wurtzite LiF (P63mc); PBEsol; lowest zone-center optical phonon frequency (negative if imaginary): 146.6 1/cm; Tr(κ_L)/3 at room temperature: 28.23 W m⁻¹ K⁻¹; κ_L (⊥ c, 300 K): 25.88 W m⁻¹ K⁻¹; c-axis lattice thermal conductivity at room temperature: 32.93 W m⁻¹ K⁻¹; directionally averaged lattice thermal conductivity at room temperature without isotope scattering: 28.44 W m⁻¹ K⁻¹; vs experiment: LiF (Fm-3m): thermal conductivity = 11 W/(m K), thermal conductivity = 10 W/(m K) (273 K, isotopically pure 7Li), thermal conductivity = 0.113 W/(cm K) (single crystal, at 273 or 293 K)
Ti2RuMoC4 (P2/m); PET-MAD-S 1.6 (machine-learned potential); lowest zone-center optical phonon frequency (negative if imaginary): -136.8 1/cm
MgZrTiO5 (Cmc21), at 4 GPa; r2SCAN; lowest zone-center optical phonon frequency (negative if imaginary): 101.5 1/cm; direction-averaged optical dielectric constant: 4.160; mean long-wavelength refractive index: 2.040
Rb2TeCl4Br2 (I4/mmm); PET-OMAD-S (machine-learned potential); lowest zone-center optical phonon frequency (negative if imaginary): -28.72 1/cm
Cl (Cmce), at 4 GPa; BLYP+D3; lowest zone-center optical phonon frequency (negative if imaginary): 27.19 1/cm
VN (I41md); LDA; lowest zone-center optical phonon frequency (negative if imaginary): 307.6 1/cm
KRbMg3GeP4 (P2), +2.4% uniaxial strain along [001], other dimensions held; HSE06; lowest zone-center optical phonon frequency (negative if imaginary): 40.29 1/cm
Hg2Cd2Se2TeS (P1); r2SCAN; lowest zone-center optical phonon frequency (negative if imaginary): 20.92 1/cm